{"compound": "Pb7SSe4Te2", "space_group": "R-3m, no. 166", "method": "PBEsol", "cell volume V (hexagonal axes, Z = 3) [Å³]": 1233}
{"compound": "B2 AuTi", "method": "PBE", "volume of the conventional unit cell (Z = 1) [Å³]": 35.07}